Calculated properties

* Zr2N2Te(0001) slab (space group P63/mmc, No. 194): the study of adsorption in HSE06 (starting from r2SCAN's structures) adsorption energy of H by HSE06 -0.15 eV